Formula, Symmetry, Case, Functional, Remark, Result
amorphous Si56Mg36Al8 oxide, -, -, r²SCAN+rVV10, a learned potential made the glass; this method failed its lab check; its conductivities tend to be low, thermal conductivity at 600 K from Allen-Feldman theory 1.20 W/mK
Ca₇H₁₂At₂, P-6, -, r²SCAN, -, average QTAIM charge of Ca 1.49 e; average QTAIM charge of H -0.75 e; average QTAIM charge of At -0.74 e
PtSm₂BaO₅, P4/mbm, "O interstitial (Oᵢ), in the growth that favours it most", r²SCAN with HSE06 band edges, further charges may be stable, formation energy for E_F in the middle of the band gap 1.46 eV
VTi₂O₅(100) surface, C2/c, "top layer a half-occupied layer of VO, then O", r²SCAN+U, -, "computed E_g,surf 0.60 eV"